At the r²SCAN level, tetragonal NbFeIr2 in P4/mmm shows a net magnetic moment of 0.00 μB per formula unit.
According to r2SCAN+rVV10, monoclinic Ba6RhN2 in C2/m has a total spin moment per formula unit of 0.49 μB.
At the r²SCAN level, tetragonal Fe9BeAl17 in I4mm shows a magnetic moment of 0.00 μB/formula unit.
At the r2SCAN+rVV10 level, trigonal MgBe2N2 in P-3m1 shows a total magnetic moment of 0.00 μB/formula unit.
At the DFT-LDA level, tetragonal CrCoNi2 in P4/mmm (remark: doubtful; another spin order may be lower) shows a net magnetic moment of 1.22 μB/formula unit.
According to WC, tetragonal MnFe3 in P4/mmm (remark: other calculations of this phase find no net moment) has a magnetic moment of 7.03 μB per formula unit.
At the r²SCAN level, orthorhombic Y6Co2Ga in Immm shows a net moment of 0.00 μB per formula unit.
According to r²SCAN, hexagonal LiZr5Ga3 in P63/mcm has a magnetic moment of 0.00 μB per formula unit.
At the HSE level, monoclinic WTeO6 in P21/c shows a net moment of 0.00 μB/formula unit.
At the HSE level, alpha-Cd3TeO6 shows a total magnetic moment of 0.00 μB/formula unit.
According to r²SCAN, orthorhombic Sc3CoPd2Ag3Zn3 in Imm2 (remark: another spin order may be lower) has a total magnetic moment per formula unit of 1.14 μB.
At the TPSS level, monoclinic Cu2MnSiSSe3 in Cm (remark: another spin order may be lower) shows a net magnetic moment of 5.00 μB per formula unit.
According to r²SCAN, tetragonal Ti3NiZn2 in P4mm has a magnetic moment per formula unit of 0.00 μB.
According to r²SCAN, MnAl4 in I4/m has a magnetic moment of 0.00 μB per formula unit.
According to GGA-PBEsol, tetragonal GdYSi4 in I-4m2 (remark: another spin order may be lower) has a total spin moment per formula unit of 6.79 μB.
At the r2SCAN+rVV10 level, rhombohedral Cs2Cu3Zn3Se6 in R32 shows a magnetic moment of 0.00 μB/formula unit.
At the r²SCAN level, tetragonal BaNbN2 in P4/nmm (remark: the magnetic order is undecided) shows a net magnetic moment per formula unit of 0.38 μB.
According to GGA-PBEsol, orthorhombic Mn3Fe4Co2Ni in Pmmm (remark: doubtful; another spin order may be lower) has a total spin moment of 2.71 μB per formula unit.
According to r2SCAN+rVV10, monoclinic HfZrSe2S4 in Pm has a total magnetic moment per formula unit of 0.00 μB.
At the r2SCAN+rVV10 level, rhombohedral Cs4Y3UTe8 in R-3m shows a net moment of 3.00 μB/formula unit.
At the r2SCAN+D3(BJ)+SOC level, W2VS5Te in P3m1 (remark: another spin order may be lower) shows a magnetic moment of 0.89 μB per formula unit.
According to r²SCAN, monoclinic Li4PtRuO6 in C2 has a net moment of 0.00 μB/formula unit.
At the r2SCAN+rVV10 level, Y4ZrN5 in I4/m shows a net moment per formula unit of 0.00 μB.
According to r²SCAN, rhombohedral HfTi3C3N in R3m has a magnetic moment per formula unit of 0.00 μB.